Computed values

Mg2RhIn2 [Ibam, no. 72]; DFT-r2SCAN; free-carrier plasma frequency 4.91 eV; root mean square (RMS) electron velocity on the Fermi surface 6.34 ×10⁵ m/s; λ × ρ_0 14.0 ×10⁻¹⁶ Ω m²; lowest Drude plasma frequency 3.77 eV; maximum plasma frequency 6.20 eV; product of resistivity and electron mean free path along the most favourable axis 9.58 ×10⁻¹⁶ Ω m²
GdRhTe [F-43m]; DFT-r2SCAN; fraction of the positive contribution to thermal expansion canceled by modes with negative Grüneisen parameters at room temperature (r2SCAN) 0.00 %; fully quasi-harmonic mean linear thermal expansivity at room temperature computed with r2SCAN 12.5 ppm/K
ZrNb3Ru4 [Pmmm, no. 47]; DFT-r2SCAN; spontaneous magnetization 0.13 T; DOS spin polarization at E_F 54 %
Y6CTe2 [P21/c, no. 14]; r2SCAN+rVV10; E_F-referenced center of mass of the occupied Te 5p partial DOS -4.64 eV
YWN3 [C2/m, no. 12]; vdW-DF-cx; electron band mass 0.40 mₑ
TmNiAl [P-62m, no. 189]; DFT-r2SCAN; average Bader charge of Tm 1.45 e; average Bader charge of Ni -2.10 e; average Bader charge of Al 0.65 e
NiInPaS3 [Cmcm, no. 63]; DFT-r2SCAN; average Bader volume of Ni 12.8 Å3; average Bader volume of In 27.8 Å3; average Bader volume of Pa 18.7 Å3; average Bader volume of S 25.7 Å3
Li2CaGeO4 (lithium calcium germanate) [I-42m, no. 121], Sb_Ge center; r2SCAN with HSE06 band edges; emission linewidth at room temperature for hole capture by the -1 charge state 0.81 eV